IrZrHf in Pnma
functional: r²SCAN
unit cell volume: 242.4 Å³
number of atoms in the cell: 12

PdCa₂N₂ in I4/mmm
functional: r2SCAN-L
unit cell volume: 157.9 Å³
number of formula units Z: 2

AgNaO₂ in C2/m
functional: GGA-PBEsol
unit cell volume (8 atoms): 104.0 Å³

xenotime holmium phosphate
functional: vdW-DF2
unit cell volume: 301.2 Å³
number of formula units Z: 4
volume per atom: 12.55 Å³

NaGa2H7 in C2/c
functional: r²SCAN
unit cell volume: 606.4 Å³
number of atoms in the cell: 40
volume per atom: 15.16 Å³

SnPdFe₂ in P3m1
functional: r²SCAN
unit cell volume (16 atoms): 251.0 Å³

ordered TiTa₀.₂₅Nb₀.₇₅Te in I4mm
functional: r2SCAN+D3(BJ)
unit cell volume: 503.1 Å³
number of atoms in the cell: 24
volume per atom: 20.96 Å³

SrSnBr4 in C2/m
functional: r2SCAN+rVV10
unit cell volume (Z = 2): 422.0 Å³